Calculated properties

DFT-r2SCAN run on Pt4Cu3 in R3 finished: unit-cell volume (hexagonal axes, 21 atoms) = 290.6 Å³
DFT-r2SCAN run on rock-salt LaSb in Fm3̄m, no. 225 finished: unit-cell volume = 282.4 Å³, number of atoms in the cell = 8
SCAN run on A15 Cr3Pt in Pm-3n finished: unit-cell volume = 96.84 Å³, number of formula units Z = 2, volume per atom = 12.11 Å³
r2SCAN+SOC run on tetragonal In1 Nb1 Ti1 in I4mm, no. 107 finished: unit-cell volume (6 atoms) = 112.7 Å³
WC run on BaCa in Cmmm finished: unit-cell volume = 183.8 Å³, number of atoms in the cell = 4
MACE-MPA-0 (machine-learned potential) run on SrCaSn3O8 in Cm finished: unit-cell volume (26 atoms) = 387.5 Å³
DFT-PBEsol run on tetragonal Cr2 La3 N6 in I4/mmm, no. 139 finished: unit-cell volume = 286.1 Å³, number of atoms in the cell = 22
DFT-r2SCAN run on Li3PO4 in Pnma finished: unit-cell volume (Z = 4) = 312.0 Å³
DFT-r2SCAN run on monoclinic Ag3 Au6 Zn1 in P2₁/m, no. 11 finished: unit-cell volume = 342.0 Å³, number of atoms in the cell = 20
DFT (LDA) run on Fe2P-type Pt2Ge in P-62m finished: unit-cell volume (Z = 3) = 135.3 Å³
PET-OMat-S (machine-learned potential) run on trigonal Al1 As2 In1 in P3m1, no. 156 finished: unit-cell volume = 105.7 Å³, number of formula units Z = 1, volume per atom = 26.44 Å³
DFT-PBE run on tetragonal Ca2 La1 Na1 O12 Ti4 in P4̄2m, no. 111 finished: unit-cell volume (Z = 1) = 232.4 Å³